Compound & Symmetry & System & measured & Method & Remark & Result \\
\hline
Ba₅BiI₅ & C2/m & - & - & r2SCAN+rVV10 & - & Fermi-level density of states g(E_F) in the presence of SOC 0.43 per eV per atom \\
Ag₇PS₆ & P2₁3 & F substituting for S, 12b position, fractional coordinates 0.11, 0.62, 0.12, optimal growth conditions for forming the defect & - & r2SCAN with HSE06 band edges & - & formation energy with the Fermi level at midgap 0.81 eV \\
AgNi₂VS₄ & P4̄2m & +1.2% [110] uniaxial strain & - & r2SCAN+rVV10 & - & atomic volume 20.2 Å3/atom \\
manganese(III) carbonate & P1 & - & - & r2SCAN+U shifted to the HSE06 gap & - & refractive index extrapolated to infinite wavelength 1.82; high-frequency dielectric constant 3.32; refractive index at a wavelength of 589 nm 1.99; long-wavelength birefringence 0.216; Δn(589 nm) 0.416; photon energy at which the direct absorption coefficient reaches 1 μm⁻¹ 2.41 eV \\
FePt₅ & P4/mmm & - & - & r2SCAN & - & elastic stiffness c13 201.2 GPa; elastic stiffness c33 336.3 GPa; elastic stiffness c44 78.99 GPa; maximum site-projected spin moment 3.317 Bohr magnetons; VRH Poisson's ratio 0.365; polycrystalline longitudinal sound velocity 4.257 km/s \\
zirconium triselenide & P2₁/m & 300 K & - & r2SCAN+rVV10 & - & 3rd-order/2nd-order force ratio in percent for thermal displacements with classical statistics 18; percentage contribution of four-phonon processes to the scattering of heat-carrying phonons 14; Wigner coherence term as a percentage of total κ_L 2 \\
brannerite-type cadmium metavanadate & - & Cd vacancy, at the allowed chemical potentials that minimize its formation energy & - & r2SCAN with HSE06 band edges & - & defect formation energy of the +3 charge state for E_F at the valence band edge -0.54 eV; defect formation energy of the +2 charge state for E_F at the valence band edge 0.22 eV; defect formation energy of the +1 charge state for E_F at the valence band edge 2.45 eV; defect formation energy of the -2 charge state for E_F at the valence band edge 5.89 eV \\
TlZrS2Cl & P21/m & - & - & r2SCAN+rVV10 shifted to the HSE06 gap & - & principal refractive index at 589 nm (axis nearly normal to the ab plane) 2.66; refractive index at 589 nm in a direction 4° from the a axis 2.90; refractive index n_b at 589 nm 3.11 \\
Li₃Rh₂Al₄ & P3̄m1 & - & - & r2SCAN & - & optical dielectric constant (real part, 633 nm) -9.0; dielectric loss factor ε″ at 633 nm wavelength 7.8 \\
Cu2Mg(PO4)2 & P1 & - & - & r2SCAN & - & convex hull distance ΔE_hull 4 meV atom⁻¹; cohesive energy per atom 5.06 eV per atom; mass density 3.98 g/cc \\
Ag₂Te₃O₈ & P2₁2₁2₁ & - & - & HSE06 & - & theoretical energy gap 2.87 eV \\
Pt₂SnBi₃ & Pm & - & - & r2SCAN+rVV10 & - & Pt 5d orbital occupancy per atom 9.0; centre of gravity of the occupied Pt 5d states with respect to the Fermi energy -3.70 eV; Sn 5s orbital occupancy per atom 1.6; centre of gravity of the occupied Sn 5s states with respect to the Fermi energy -7.24 eV; Sn 5p orbital occupancy per atom 2.5; centre of gravity of the occupied Sn 5p states with respect to the Fermi energy -3.02 eV \\
BaBe₂(PO₄)₂ & P3̄m1 & - & - & r2SCAN shifted to the HSE06 gap & - & photon energy at which the direct absorption coefficient reaches 1 μm⁻¹ 8.17 eV; theoretical optical absorption onset relative to E_g 1.31 eV; photon energy at which the direct absorption coefficient reaches 10 μm⁻¹ 9.25 eV; 589 nm absorption coefficient due to k-conserving transitions 0.00 per μm; limiting efficiency of a 0.5-micrometre-thick solar cell based on the direct absorption spectrum 0.0 % \\
scandium(III) telluride & C2/c & - & - & r2SCAN & - & average nearest-neighbor distance around Te (CN = 4) 2.922 Å \\
Bi₄SeS₂ & R3̄m & - & - & r2SCAN+rVV10 & - & theoretical band gap with SOC 0.00 eV \\
Fe₂Ti₃P₆O₂₄Te & P1 & - & - & r2SCAN+U & - & saturation magnetization 0.15 T \\
Y₂Pt₅Ga & I4mm & - & - & r2SCAN & - & Y-4d N(E_F) per eV per Y atom 0.21; Pt-5d N(E_F) per eV per Pt atom 0.17; Ga-4s N(E_F) per eV per Ga atom 0.13; Ga-4p N(E_F) per eV per Ga atom 0.33 \\
monoclinic strontium dicarbide & - & - & SrC2 (I4/mmm): density = 3.26 g/cm³ (X-ray density) & r2SCAN+rVV10 & - & mass density 3.26 g/cc; E_compound − E_competing phases 28 meV atom⁻¹; cohesive energy per atom 5.93 eV per atom \\
MgScAu₂ & Fm3̄m & - & - & r2SCAN+SOC & - & average DOS within approximately ±0.4 eV of the Fermi level 0.480 states/eV per atom \\
Ca₈Rh₂Ge & Cm & - & - & r2SCAN & - & average atomic basin volume of calcium from Bader analysis 18.8 Å³; average atomic basin volume of rhodium from Bader analysis 59.3 Å³; average atomic basin volume of germanium from Bader analysis 56.9 Å³ \\
C36H29N3O8 & P1 & - & - & r2SCAN+rVV10 shifted to the HSE06 gap & - & refractive index extrapolated to infinite wavelength 1.82; high-frequency dielectric constant 3.30; refractive index at a wavelength of 589 nm 1.92; long-wavelength birefringence 0.435; Δn(589 nm) 0.579; photon energy at which the direct absorption coefficient reaches 1 μm⁻¹ 2.46 eV \\
pyrochlore gadolinium zirconate & - & - & - & r2SCAN & - & convex hull distance ΔE_hull 19 meV atom⁻¹; cohesive energy per atom 7.32 eV per atom; mass density 6.85 g/cc \\
KTaS₅ & P2₁/c & O substituting for S, at (0.2, 0.22, 0.81), Wyckoff 4e, for the growth condition that minimizes the defect's E_f & - & r2SCAN with HSE06 band edges & - & defect formation energy of the +1 charge state for E_F at the valence band edge 1.34 eV; defect formation energy of the 0 charge state for E_F at the valence band edge 1.48 eV; defect formation energy of the -1 charge state for E_F at the valence band edge 3.33 eV; defect formation energy of the -2 charge state for E_F at the valence band edge 4.76 eV \\
matlockite-type BaBrF & P4/nmm & - & - & r2SCAN+rVV10 & - & CBM effective mass 0.51 m_0 \\
Rb₂LaGdO₄ & P3̄m1 & - & - & r2SCAN & - & mean atomic spin moment of gadolinium including its induced spin density 7 Bohr magnetons \\
Sr₂Bi₂CuTi₃O₁₂ & C2 & - & - & HSE06 & - & theoretical smallest direct gap 3.51 eV \\
monoclinic ScOF & P21/c & temperature: 300 & - & Boltzmann equation in r2SCAN & - & r²SCAN-calculated mean κ_ph at 300 K 8 W/m-K; r2SCAN BTE phonon thermal conductivity κ_ph in the direction of poorest heat conduction at 300 K 6.45 W/m-K; max/min LTC anisotropy at 300 K (DFT-r2SCAN + BTE) 1.46; ⟨Γ/ω⟩ (phonon BTE, r2SCAN, 300 K) 1.86 %; fractional contribution of intermode tunnelling to κ_ph at T = 300 K from the phonon Boltzmann equation in r2SCAN 6.94 % \\
Sr₂Zn₃InAl₄ & C222 & Li substituting for Zn (4-fold site), 1/9 substitution & - & r2SCAN+rVV10 & doubtful: it includes the strain energy of another functional's geometry & energy of substitution -0.07 eV \\
C₁₁H₁₅N₅O₂ & P1̄ & - & - & r2SCAN+rVV10 & - & hole effective mass at 4° from the a axis 2.8 m_0; hole effective mass at 13° from the normal to the ac plane 4.5 m_0 \\
C₄H₅AgN₄S₂ & P1̄ & hole carriers & - & r2SCAN with spin–orbit coupling & The holes are so heavy that they may hop rather than move in bands, which the calculation assumes & thermoelectric power at 600 K and a carrier density of 1e+18 cm⁻³ 719 μV K⁻¹; thermoelectric power at 600 K and a carrier density of 1e+19 cm⁻³ 520 μV K⁻¹; thermoelectric power at 600 K and a carrier density of 1e+20 cm⁻³ 321 μV K⁻¹; thermoelectric power at 600 K and a carrier density of 1e+21 cm⁻³ 113 μV K⁻¹ \\
CsGdBeS₃ & Cmcm & - & - & HSE06 & - & theoretical energy gap 3.51 eV \\
(101̄) Pd₄AsSe₇ surface & P2₁ & slab: large & - & r2SCAN & - & energy of hydrogen adsorption with the regularized-restored SCAN (r²SCAN) functional -0.16 eV; energy of sulfur adsorption with the regularized-restored SCAN (r²SCAN) functional -0.24 eV; E_ads(H) − E_ads(S) (r2SCAN) 0.08 eV \\